First-principles data

Task: estimate the r²SCAN with HSE06 band edges result for a S-on-Cd antisite in Cd₄OS₃ [No. 31] (2a position with (x, y, z) = (0, 0.82, 0.45)).
Answer: ZPL (e⁻ capture at q = +1) 0.90 eV, reorganisation energy λ for electron capture by a centre of charge +1 0.70 eV, avg. phonon energy (e⁻ capture at q = +1) 24 meV and classical barrier for electron capture by multiphonon emission at a center of charge +1 0.01 eV